| crystal | symmetry | functional | remark | surface semi-local DFT electron affinity (EA) [eV] | surface IE (semilocal DFT) [eV] |
|---|---|---|---|---|---|
| (010) Al1 C7 N1 Si7 surface | Pmn2_1, no. 31 | r²SCAN+rVV10 | from the mean of two faces 0.3 eV apart; about 0.3 eV less on a face of like energy | 3.00 | 5.72 |
| (11-24) berlinite-type BPO4 surface | - | r²SCAN+rVV10 | about 0.4 eV more on a face of like energy | 2.57 | 10.67 |
| (011) I1 N1 Zn2 surface | Pnma, no. 62 | r²SCAN+rVV10 | - | 4.33 | 6.67 |